First-principles data

r2SCAN+U gives Ni2Si(P2O7)2 (#15) a stiffness matrix element C11 of 171 GPa, a stiffness matrix element C12 of 49.0 GPa, a stiffness matrix element C13 of 55.7 GPa, a stiffness matrix element C22 of 119 GPa, a stiffness matrix element C23 of 39.4 GPa and a stiffness matrix element C33 of 156 GPa.
r2SCAN meta-GGA gives Ca2PdZn3 (#166) a stiffness matrix element C11 of 100 GPa, a stiffness matrix element C12 of 47.7 GPa, a stiffness matrix element C13 of 45.8 GPa, a stiffness matrix element C33 of 119 GPa, a stiffness matrix element C44 of 34.1 GPa and a stiffness matrix element C14 of 7.7 GPa.
r2SCAN+rVV10 gives SrPtSb (#187) a stiffness matrix element C11 of 153 GPa, a stiffness matrix element C12 of 98.6 GPa, a stiffness matrix element C13 of 40.4 GPa, a stiffness matrix element C33 of 65.5 GPa and a stiffness matrix element C44 of 29.6 GPa.
r2SCAN meta-GGA predicts that Y3Co3Zn (#63) has a stiffness matrix element C44 of 31.1 GPa, a stiffness matrix element C55 of 25.2 GPa and a stiffness matrix element C66 of 30.9 GPa.
r2SCAN meta-GGA predicts that BaZn(SeO4)2 (R-3) has a stiffness matrix element C15 of -1.7 GPa.
r2SCAN meta-GGA predicts that Ag3GeSe2S2 (#5) has a stiffness matrix element C44 of 19.6 GPa, a stiffness matrix element C55 of 10.5 GPa, a stiffness matrix element C66 of 16.6 GPa, a stiffness matrix element C15 of -4.8 GPa, a stiffness matrix element C25 of -2.2 GPa and a stiffness matrix element C35 of 3.8 GPa.
r2SCAN meta-GGA predicts that HfFeAl (#74) has a stiffness matrix element C44 of 102 GPa, a stiffness matrix element C55 of 92.8 GPa and a stiffness matrix element C66 of 88.1 GPa.
r2SCAN meta-GGA predicts that GaAlO3 (#33) has a stiffness matrix element C44 of 92.2 GPa, a stiffness matrix element C55 of 67.0 GPa and a stiffness matrix element C66 of 114 GPa.
r2SCAN+rVV10 predicts that La6PSe2S3 (#12) has a stiffness matrix element C46 of -13.7 GPa.
r2SCAN+rVV10 predicts that Ta2NiSe4S2 (C2/m) has a stiffness matrix element C11 of 41.2 GPa, a stiffness matrix element C12 of 11.4 GPa, a stiffness matrix element C13 of 20.9 GPa, a stiffness matrix element C22 of 177 GPa, a stiffness matrix element C23 of 28.7 GPa and a stiffness matrix element C33 of 159 GPa.
r2SCAN meta-GGA gives Sc4MgAu5 (#123) a stiffness matrix element C11 of 141 GPa, a stiffness matrix element C12 of 89.9 GPa, a stiffness matrix element C13 of 89.1 GPa, a stiffness matrix element C33 of 144 GPa, a stiffness matrix element C44 of 51.9 GPa and a stiffness matrix element C66 of 55.0 GPa.
r2SCAN meta-GGA gives Ni3VS4 (#215) a stiffness matrix element C11 of 112 GPa, a stiffness matrix element C12 of 23.9 GPa and a stiffness matrix element C44 of 18.0 GPa.
r2SCAN meta-GGA predicts that Ti2IrPtCu2In2 (#115) has a stiffness matrix element C11 of 249 GPa, a stiffness matrix element C12 of 97.7 GPa, a stiffness matrix element C13 of 163 GPa, a stiffness matrix element C33 of 181 GPa, a stiffness matrix element C44 of 71.1 GPa and a stiffness matrix element C66 of 8.3 GPa.
r2SCAN+rVV10 gives Ta2NiS4 (P-3m1) a stiffness matrix element C11 of 237 GPa, a stiffness matrix element C12 of 74.1 GPa, a stiffness matrix element C13 of 23.0 GPa, a stiffness matrix element C33 of 79.1 GPa, a stiffness matrix element C44 of 22.1 GPa and a stiffness matrix element C14 of -3.5 GPa.
r2SCAN meta-GGA predicts that CaY2ZrAs4 (P2/m) has a stiffness matrix element C11 of 154 GPa, a stiffness matrix element C12 of 39.7 GPa, a stiffness matrix element C13 of 52.8 GPa, a stiffness matrix element C22 of 149 GPa, a stiffness matrix element C23 of 52.5 GPa and a stiffness matrix element C33 of 137 GPa.
r2SCAN meta-GGA predicts that Hg2Mo2O7 (#2) has a stiffness matrix element C44 of 12.1 GPa, a stiffness matrix element C55 of 57.7 GPa, a stiffness matrix element C66 of 30.0 GPa, a stiffness matrix element C14 of -11.7 GPa, a stiffness matrix element C15 of 28.7 GPa and a stiffness matrix element C16 of 2.4 GPa.
r2SCAN+U gives RbFeCl3·2H2O (#54) (remark: elastically unstable) a stiffness matrix element C44 of -0.5 GPa, a stiffness matrix element C55 of 10.1 GPa and a stiffness matrix element C66 of 0.6 GPa.
r2SCAN meta-GGA gives K3LiP2O7 (C2221) a stiffness matrix element C11 of 74.1 GPa, a stiffness matrix element C12 of 33.1 GPa, a stiffness matrix element C13 of 26.0 GPa, a stiffness matrix element C22 of 76.7 GPa, a stiffness matrix element C23 of 19.7 GPa and a stiffness matrix element C33 of 86.1 GPa.
r2SCAN meta-GGA gives CaRuPF (#129) a stiffness matrix element C11 of 193 GPa, a stiffness matrix element C12 of 89.3 GPa, a stiffness matrix element C13 of 64.0 GPa, a stiffness matrix element C33 of 112 GPa, a stiffness matrix element C44 of 36.8 GPa and a stiffness matrix element C66 of 98.7 GPa.
r2SCAN meta-GGA predicts that Sc2Au4ZnGa (#166) has a stiffness matrix element C11 of 149 GPa, a stiffness matrix element C12 of 112 GPa, a stiffness matrix element C13 of 100 GPa, a stiffness matrix element C33 of 157 GPa, a stiffness matrix element C44 of 12.7 GPa and a stiffness matrix element C14 of -7.4 GPa.
r2SCAN meta-GGA gives LaZn3Si2 (C2/m) a stiffness matrix element C44 of 22.7 GPa, a stiffness matrix element C55 of 33.1 GPa, a stiffness matrix element C66 of 26.8 GPa, a stiffness matrix element C15 of -5.0 GPa, a stiffness matrix element C25 of -12.0 GPa and a stiffness matrix element C35 of -8.1 GPa.
r2SCAN+U predicts that NiAlCrO4 (#91) has a stiffness matrix element C11 of 367 GPa, a stiffness matrix element C12 of 139 GPa, a stiffness matrix element C13 of 160 GPa, a stiffness matrix element C33 of 340 GPa, a stiffness matrix element C44 of 111 GPa and a stiffness matrix element C66 of 92.9 GPa.
r2SCAN+rVV10 gives C9H10N4O2 (#2) a stiffness matrix element C45 of 3.4 GPa, a stiffness matrix element C46 of -0.9 GPa and a stiffness matrix element C56 of -2.6 GPa.
r2SCAN+rVV10 gives C22H32S4 (#2) a stiffness matrix element C44 of 4.6 GPa, a stiffness matrix element C55 of 12.5 GPa, a stiffness matrix element C66 of 4.8 GPa, a stiffness matrix element C14 of 0.0 GPa, a stiffness matrix element C15 of 4.3 GPa and a stiffness matrix element C16 of 1.6 GPa.